First-principles data

Q: What does rev-vdW-DF2 give for h-BN (space group P63/mmc) (-3.6% uniaxial strain along [1-100])?
A: The mean electron effective mass is 0.52 m_e.

Q: What does r2SCAN give for Hg2Sn2AsSb3 (space group Amm2)?
A: The volume is 33.5 Å³/atom.

Task: estimate the r2SCAN result for Y2Ir5InGa2 (space group P4/mbm).
Answer: computed band gap 0.00 eV

Task: estimate the r²SCAN shifted to the HSE06 gap result for Tl2TcClF5 (space group I4mm).
Answer: refractive index at 589 nm (across c) 1.82 and refractive index at 589 nm (along c) 1.85

Task: estimate the r²SCAN+rVV10 result for TaAu3Po4 (space group P-43m).
Answer: field gradient Vzz (Ta) 0.00 ×10²¹ V/m², field gradient Vzz (Po) -24.8 ×10²¹ V/m² and field gradient's asymmetry (Po) 0.00

Q: What does r²SCAN with HSE06 band edges give for a Sr dopant on an Ag site in AgCoO2 (space group P63/mmc) (2a site (0, 0, 0), most favorable growth conditions for the defect) (remark: further charges may be stable)?
A: The formation energy with Fermi level at valence band top (charge +1) is 2.05 eV.

Q: What does r2SCAN give for Hf2AlSn3 (space group Amm2)?
A: The interband ε2 (3 eV) is 22 and the interband ε2 (5 eV) is 12.

Q: What does r2SCAN give for ScZr (space group C2/m)?
A: The field gradient Vzz (Sc) is 2.39 ×10²¹ V/m², the field gradient's asymmetry (Sc) is 0.89, the quadrupole coupling size (Sc) is 12.7 MHz, the highest NQR line (Sc) is 2.49 MHz, the field gradient Vzz (Zr) is 5.41 ×10²¹ V/m² and the field gradient's asymmetry (Zr) is 0.71.